| crystal | symmetry | method | plasma frequency [eV] | Fermi-surface rms average of v_F [×10⁵ m/s] | ρλ [×10⁻¹⁶ Ω m²] | lowest plasma frequency ω_p [eV] | plasma frequency along the direction where it is highest [eV] | figure of merit ρλ along the optimal transport axis [×10⁻¹⁶ Ω m²] |
|---|---|---|---|---|---|---|---|---|
| monoclinic LaNiGa | P2₁/c, no. 14 | r²SCAN | 2.20 | 2.95 | 31.7 | 1.88 | 2.68 | 23.0 |